Simulation summary

compound & symmetry & method & electrons per atom (filled shells, Ba 5p) & band centre from the Fermi level (filled shells, Ba 5p) [eV] & electrons per atom (filled shells, La 5d) & band centre from the Fermi level (filled shells, La 5d) [eV] & electrons per atom (filled shells, La 4f) & band centre from the Fermi level (filled shells, La 4f) [eV] \\
\hline
BaLaIn & P4/nmm & r2SCAN & 5.9 & -14.50 & 2.2 & -1.32 & 0.1 & -0.69 \\